compound  symmetry  theory  result
rhombohedral carbon  R-3m  rev-vdW-DF2  cell volume V (hexagonal axes, 12 atoms) 107.5 Å³
hexagonal tungsten phosphide  P-6m2  r²SCAN  unit cell volume (Z = 1) 28.82 Å³; volume per atom 14.41 Å³
triclinic BiSbSe4  P-1  PET-MAD-S 1.6+D3(BJ) (machine-learned potential)  unit cell volume (12 atoms) 343.7 Å³; volume per atom 28.64 Å³
trigonal Bi4CaTe7  P-3m1  optB86b-vdW  conventional cell volume 412.3 Å³; number of formula units Z 1
hexagonal AlHfN3Ti3  P-6m2  optB88-vdW  unit cell volume 194.1 Å³; number of atoms in the cell 16
KAgCdS2  P2/c  PBEsol  conventional cell volume (10 atoms) 255.1 Å³
hexagonal PdSiTi  P6_3mc  r2SCAN-L  cell volume V (6 atoms) 91.88 Å³
triclinic CuLi5O4  P-1  PBEsol  volume of the unit cell 88.03 Å³; number of atoms in the cell 10
hexagonal Al3Rh  P6_3/mmc  PET-OMat-S (machine-learned potential)  cell volume V 124.5 Å³; number of formula units Z 2
tetragonal AuRu2Sc3  P4/mmm  PBEsol  unit cell volume (6 atoms) 100.8 Å³
tetragonal Mg2Pt  I4/mcm  r²SCAN  unit-cell volume 224.6 Å³; number of atoms in the cell 12
trigonal NbSe4Sn  P312  r2SCAN+rVV10  unit cell volume (72 atoms) 1781 Å³
CsAlW2O8  P-3m1  r²SCAN  volume of the unit cell (12 atoms) 219.7 Å³
trigonal BeF7RbTi  P3  r2SCAN+U  conventional cell volume 149.6 Å³; number of atoms in the cell 10
tetragonal HPd6Tl2  P4/mmm  r²SCAN  unit-cell volume (Z = 1) 134.7 Å³
PbSnTeSe  P4/nmm  r2SCAN+rVV10  unit cell volume (8 atoms) 243.5 Å³